DFT results

compound  method  interface energy [J/m²]
HfSi2 on ZnTe(001)  r2SCAN meta-GGA  0.40
BP(001) contacted by ScNi2  r2SCAN meta-GGA  0.33
LaPt2 on Ge(001)  r2SCAN meta-GGA  0.19
AlGaSb2(001) contacted by ZrB2  r2SCAN meta-GGA  1.91
diamond(100) contacted by ZrVSi  r2SCAN meta-GGA  3.20
GaAs(110) contacted by Rh2Sn  r2SCAN meta-GGA  0.58